Computed values

When ZrScYEuO6 [P2_1, #4] is calculated with r²SCAN (remark: the magnetic order is undecided), the total magnetic moment is 7.0 μB/formula unit. We ran GGA-PBE on TiNbN2 [P-6m2] (remark: another spin order may be lower) and found that its total magnetic moment is 0.74 μB/formula unit. We ran r²SCAN on PtMg [P2_13, #198] and found that its total moment μ_tot is 0.00 μB per formula unit. We ran r²SCAN on GaMnSi [I4/mmm, #139] and found that its net magnetic moment is 0.00 μB per formula unit.